Simulation summary

DFT (r2SCAN) run on MgAg2Au in I-4m2, No. 119 finished: 400–700 nm absorption cross section per volume of a sphere in water in the small-particle limit = 25 μm²/μm³, 700–1350 nm absorption cross section per volume of a sphere in water in the small-particle limit = 0.96 μm²/μm³
DFT (r2SCAN) run on Y2NiRh in P21/m, No. 11 finished: 400–700 nm absorption cross section per volume of a sphere in water in the small-particle limit = 15 μm²/μm³, 700–1350 nm absorption cross section per volume of a sphere in water in the small-particle limit = 4.3 μm²/μm³
DFT (r2SCAN) run on Ca2Pd2P in Immm, No. 71 finished: 400–700 nm absorption cross section per volume of a sphere in water in the small-particle limit = 19 μm²/μm³, 700–1350 nm absorption cross section per volume of a sphere in water in the small-particle limit = 5.0 μm²/μm³
DFT (r2SCAN) run on V6IrGe in Pm-3, No. 200 finished: 400–700 nm absorption cross section per volume of a sphere in water in the small-particle limit = 10 μm²/μm³, 700–1350 nm absorption cross section per volume of a sphere in water in the small-particle limit = 2.6 μm²/μm³